Simulation summary

At the r²SCAN level, Ba6IrAg3 intermetallic in P2_1/c, #14 shows an energy above the convex hull of 38 meV per atom, an atomisation energy per atom of 3.01 eV atom⁻¹, an electronic DOS g(EF) of 0.61 per eV per atom, a γ_bare of 14.3 mJ/(mol K²), a ρ_calc of 5.31 g/cm^3 and an energy of formation including the spin-orbit interaction of -0.200 eV atom⁻¹.
At the r²SCAN level, CaZnGa4 intermetallic in Cmcm, #63 shows an energy above the convex hull of 106 meV per atom, an atomisation energy per atom of 2.74 eV atom⁻¹, an electronic DOS g(EF) of 0.30 per eV per atom, a γ_bare of 4.26 mJ/(mol K²) and a ρ_calc of 5.64 g/cm^3.